Within r2SCAN+rVV10, C14H10Cl2Fe2O4Si in C2/c is found to have a shortest H–C bond length of 1.08 Å, a shortest C–O bond length of 1.15 Å, a shortest Fe–C bond length of 1.73 Å and a shortest Si–Cl bond length of 2.14 Å.
YSc2CBi in P4/mmm was studied in r²SCAN, where its ε2^inter(3 eV) equals 9.7 and its ε2^inter(5 eV) equals 10.
Within HSE, Ca diffusing interstitially in bixbyite indium sesquioxide (doubly positive) (remark: this method missed its lab check) is found to have a ΔEm for three-dimensional migration of 1.34 eV.
Within HSE06+BSE, MgSnTeO6 in P312 is found to have an EB of the lowest-lying direct exciton of 0.470 eV, a spectral position of the lowest-energy bright exciton of 3.700 eV and an index of refraction n at a wavelength of 589 nm accounting for electron-hole attraction of 1.925.
Within r²SCAN, Sr2Sc2(B2O5)(BO3)2 in P-1 is found to have a formation energy relative to the convex hull of 0.0 meV/atom, a cohesive energy of 6.73 eV per atom and a D_calc of 3.65 g/cc.
CdPo in F-43m was studied in HSE06+D3, where its calculated band gap Eg equals 0.27 eV.
The (001) surface of BeS in P42/mnm (ending in BeS over BeS) was studied in r²SCAN, where its calculated surface gap equals 3.73 eV.
Gd2Mo3O12 in C2/c was studied in r2SCAN+U (remark: the magnetic order is undecided), where its net magnetic moment μ equals 0.82 μ_B/atom.
Within r2SCAN+rVV10, SrCuScTe2Se in Cmcm is found to have a shear modulus G of 32.2 GPa, a modulus of elasticity of 80.4 GPa, a Poisson's ratio σ of 0.25, a D_calc of 5.75 g/cc, a bulk modulus B of 52.9 GPa and an elastic anisotropy index Aᵁ of 0.19.
Within r2SCAN shifted to the HSE06 gap, K3Tb2DyO6 in C2/m (remark: 4f levels left out) is found to have an E_onset (direct absorption, α = 1/μm) of 5.68 eV, a calculated E_onset − Eg of 0.20 eV, an E_onset (direct absorption, α = 10/μm) of 5.82 eV, a coefficient of direct absorption for 589 nm light of 0.00 per μm and a η_max of an ideal 0.5 μm thick solar cell (direct transitions only) of 0.0 %.
Within r2SCAN+rVV10, HfMoN in P4/nmm is found to have a D_calc of 12.23 g/cc, an energy relative to competing phases of 36 meV/atom, a cohesive energy of 7.16 eV per atom and a DOS at EF of 0.35 per eV per atom.
Within HSE, Hf on Nb's site in amorphous Nb2O5 (remark: this method missed its lab check; a learned potential made the glass) is found to have a σ of the vertical level E − EV over sites, q = 0 → -1 of 0.29 eV.